Calculated properties

According to r2SCAN meta-GGA, Ni4Ag3 [I4/mmm] has a unit-cell volume (Z = 2) of 188.0 Å³.
At the r2SCAN+rVV10 level, Au3Bi4 [C2/m] shows a unit-cell volume (14 atoms) of 371.0 Å³.
According to r2SCAN meta-GGA, Hf2TaRe3 [No. 166] has a unit-cell volume (hexagonal axes) of 319.3 Å³ and a number of formula units Z of 3.
At the DFT (PBE) level, L12 FePd3 [Pm-3m] shows a unit-cell volume of 58.78 Å³, a number of atoms in the cell of 4 and a volume per atom of 14.70 Å³.
At the r2SCAN meta-GGA level, B4As3P [No. 215] shows a unit-cell volume (Z = 1) of 105.3 Å³.
At the DFT (PBEsol) level, TaNbAsP [No. 44] shows a unit-cell volume of 130.2 Å³ and a number of formula units Z of 2.
According to r2SCAN+rVV10, GdHCl [No. 166] has a unit-cell volume (hexagonal axes) of 342.7 Å³ and a number of formula units Z of 6.
At the rSCAN level, CsRbGeF6 [F-43m] shows a unit-cell volume (36 atoms) of 673.0 Å³ and a volume per atom of 18.69 Å³.
At the PBE+D3(BJ) level, LaYGeI2 [No. 160] shows a unit-cell volume (hexagonal axes, Z = 3) of 510.6 Å³ and a volume per atom of 34.04 Å³.
According to r2SCAN meta-GGA, La2CuAl [No. 11] has a unit-cell volume (Z = 2) of 215.5 Å³.
According to PET-OMat-S+D3(BJ) (machine-learned potential), BaAgNiF6 [No. 5] has a unit-cell volume of 304.2 Å³ and a number of formula units Z of 2.
At the rev-vdW-DF2 level, Hf4SeSTe6 [No. 156] shows a unit-cell volume (12 atoms) of 348.4 Å³ and a volume per atom of 29.03 Å³.
At the r2SCAN+D3(BJ) level, Mo3S3Se2Te [Cm] shows a unit-cell volume (18 atoms) of 360.8 Å³ and a volume per atom of 20.04 Å³.
At the HSE06+D3 level, SiS2 [P21/c] shows a unit-cell volume (12 atoms) of 262.4 Å³.
According to DFT (PBE), L12 LaPd3 [No. 221] has a unit-cell volume (Z = 1) of 76.95 Å³ and a volume per atom of 19.24 Å³.
According to r2SCAN meta-GGA, CrThTe3 [No. 62] has a unit-cell volume of 590.2 Å³, a number of atoms in the cell of 20 and a volume per atom of 29.51 Å³.
At the OFR2 level, Ti4ZnPd [No. 65] shows a unit-cell volume of 189.5 Å³ and a number of formula units Z of 2.
At the r2SCAN meta-GGA level, Ti4TaRh3 [No. 123] shows a unit-cell volume of 123.0 Å³, a number of atoms in the cell of 8 and a volume per atom of 15.37 Å³.
At the DFT (PBEsol) level, TiMoSeS [P3m1] shows a unit-cell volume of 60.70 Å³ and a number of formula units Z of 1.
According to r2SCAN meta-GGA, pyrochlore cadmium niobate has a unit-cell volume (88 atoms) of 1121 Å³.
At the DFT (PBE) level, Ga2NP [No. 156] shows a unit-cell volume (Z = 1) of 64.45 Å³.
At the GFN1-xTB (tight binding) level, Sn5Si3 [P-43m] shows a unit-cell volume (8 atoms) of 231.4 Å³.
According to r2SCAN meta-GGA, Sr2CrTaO6 [No. 127] (remark: not the ground state) has a unit-cell volume of 246.9 Å³ and a number of formula units Z of 2.
At the PET-OMat-S (machine-learned potential) level, Cd5S4Se [No. 44] shows a unit-cell volume of 537.1 Å³ and a number of formula units Z of 2.
According to r2SCAN+rVV10, MgSbTe [No. 160] has a unit-cell volume (hexagonal axes) of 2336 Å³, a number of atoms in the cell of 72 and a volume per atom of 32.44 Å³.
According to DFT (PBEsol), CdHgZnSe3 [No. 44] has a unit-cell volume of 317.0 Å³ and a number of formula units Z of 2.
At the WC level, PbMgS2 [I-42d] shows a unit-cell volume (16 atoms) of 456.2 Å³.
At the MACE-MPA-0 (machine-learned potential) level, PtNiSi [No. 129] shows a unit-cell volume (6 atoms) of 77.16 Å³.
According to r2SCAN+U, Ca8Mg5Fe2Si16O48 [No. 5] has a unit-cell volume (158 atoms) of 1760 Å³.
At the r2SCAN meta-GGA level, SrCr3Ga5 [No. 129] shows a unit-cell volume of 1273 Å³ and a number of atoms in the cell of 72.
According to r2SCAN meta-GGA, In4GaB3Sb8 [No. 156] has a unit-cell volume (Z = 1) of 441.5 Å³.
At the r2SCAN+D3(BJ) level, NbMoS2Se2 [No. 12] shows a unit-cell volume (Z = 4) of 480.3 Å³.